With r²SCAN+rVV10, we obtain for orthorhombic GeSe(100) on a cubic Si(111) substrate a minimum distance across the interface d_min of 2.35 Å. With LDA, we obtain for SnCl2O3S2 [P3121, No. 152] (remark: doubtful: it relaxed to a cell whose proportions differ from the given one's by over 8%) an atomic volume of 17 Å3/atom. With SevenNet-0+D3(BJ) (machine-learned potential), we obtain for magnesium metastannate [P21/m, No. 11] (with the lattice vectors of MgGeO3) a softest optical mode frequency at q = 0 (negative if unstable) of 19.36 cm⁻¹. With r²SCAN+U, we obtain for Sr2PbO4-type manganese(II) orthogermanate a mh* along c of 1.4 m_e and a hole effective mass along [100] of 1.7 m_e.